First-principles data

BaIn2PbO6 (space group R-3) by HISS -> unit-cell volume (hexagonal axes, 30 atoms) 513.1 Å³, volume per atom 17.10 Å³
Na2NbAsO6 (space group R32) by revPBE -> unit cell volume (hexagonal axes) 492.4 Å³, number of atoms in the cell 30
SrCa₃O₄ (space group Pm-3m, cubic) by TPSS -> conventional cell volume 119.2 Å³, number of formula units Z 1
CoPTe (space group Pmn2₁, orthorhombic) by r2SCAN -> cell volume V 102.3 Å³, number of formula units Z 2
Ti₆NbGa (space group Amm2, orthorhombic) by PBEsol -> cell volume (16 atoms) 262.1 Å³, volume per atom 16.38 Å³
monoclinic Ba₂BiTaO₆ by PBEsol -> unit cell volume (Z = 2) 313.3 Å³
tantalum phosphide (TaP) (space group P6₃/mmc, hexagonal) by r2SCAN -> cell volume V 62.75 Å³, number of formula units Z 2, volume per atom 15.69 Å³
Au₇Ge (space group Fm-3m, cubic) by r2SCAN -> conventional cell volume 565.1 Å³, number of atoms in the cell 32